Simulation summary

PBEsol, with HSE06's band energies gives HgBeTe2 [I-42d, #122] an electron momentum scattering time of 58 fs, a μ_e (best axis, full e–ph matrix elements) of 600 cm²/Vs, an abs(S) at n_e = 10¹⁸ cm⁻³ (same model) of 270 uV/K, a DOS effective mass m*_d of electrons with HSE06 band energies of 0.18 m₀, an in-plane (basal) mobility of electrons in a uniaxial crystal of 600 cm²/Vs and a product of the electron mobility and the 3/2 power of the relative DOS effective mass of 41 cm²/Vs.
PBEsol, with HSE06's band energies gives MoSe2 [R3m] (remark: not converged) an electron momentum scattering time of 130 fs, a μ_e (best axis, full e–ph matrix elements) of 560 cm²/Vs, an in-plane (basal) mobility of electrons in a uniaxial crystal of 390 cm²/Vs, a product of the electron mobility and the 3/2 power of the relative DOS effective mass of 550 cm²/Vs, an electron mobility along the c axis of a tetragonal, trigonal or hexagonal crystal of 560 cm²/Vs and an ambipolar carrier mobility of 304 cm²/Vs.